Simulation summary

Y3Ni4B4N3 in I4/mmm, No. 139 was studied in DFT (r2SCAN), where its absorptive part ε_2 of the interband dielectric function averaged from 800 to 2500 nm equals 13.